Computed values

rubidium dysprosium thulium telluride Rb3DyTm2Te6 [C2/m] / r2SCAN+rVV10 / ΔE(VB1–VB2): 0.00 eV
barium silver protactinium sulfide BaAg2Pa2S7 [I4/mmm] / r2SCAN+rVV10 / ΔE(VB1–VB2): 0.00 eV
sulvanite NbCu3S4 / r²SCAN / ΔE(VB1–VB2): 0.00 eV
RbIO4 [I41/a] / r²SCAN / ΔE(VB1–VB2): 0.00 eV
BiOS [I4/mmm] / r2SCAN+rVV10 / ΔE(VB1–VB2): 0.16 eV
C12H16Cl4N2Pd [C2/m] / r2SCAN+rVV10 / ΔE(VB1–VB2): 0.00 eV
Cs2(NH3)H2 [Cm] / r²SCAN / ΔE(VB1–VB2): 0.27 eV
strontium calcium vanadium oxide SrCa2V2O8 [R-3] / r²SCAN / ΔE(VB1–VB2): 0.00 eV
C10H8N4 [P-1] / r2SCAN+rVV10 / ΔE(VB1–VB2): 0.07 eV
BaAtF [P4/nmm] / r2SCAN+rVV10 / ΔE(VB1–VB2): 0.00 eV
gallium aluminum bromide GaAlBr4 [Pnna] / r2SCAN+rVV10 / ΔE(VB1–VB2): 0.00 eV
Pb3In2Br8 [C2/m] / r2SCAN+rVV10 / ΔE(VB1–VB2): 0.38 eV
Be2KB3O7 [C2/c] / r²SCAN / ΔE(VB1–VB2): 0.03 eV
Na2TbWO8P [Ibca] / r²SCAN / ΔE(VB1–VB2): 0.00 eV
orthorhombic GaScSr2O5 / r²SCAN / ΔE(VB1–VB2): 0.04 eV
C9H11ClN2O [P-1] / r2SCAN+rVV10 / ΔE(VB1–VB2): 0.73 eV
barium strontium tungsten oxide Ba2SrWO6 [Fm-3m] / r²SCAN / ΔE(VB1–VB2): 0.00 eV
C14H18Cl2N2Pt [P21/c] / r2SCAN+rVV10 / ΔE(VB1–VB2): 0.00 eV
magnesium sulfide MgS [Pm-3n] / r2SCAN+rVV10 / ΔE(VB1–VB2): 0.00 eV
thallium thorium fluoride TlThF5 [P21/c] / r²SCAN / ΔE(VB1–VB2): 0.00 eV
Sm4Si2O7Se3 [I41/amd] / r²SCAN / ΔE(VB1–VB2): 0.18 eV
SrGe2O5 [P-1] / r²SCAN / ΔE(VB1–VB2): 0.15 eV
HfSnTe3 [Pnma] / r2SCAN+rVV10 / ΔE(VB1–VB2): 0.00 eV
C14H10Cu2N6O [Pc] / r2SCAN+rVV10 / ΔE(VB1–VB2): 0.00 eV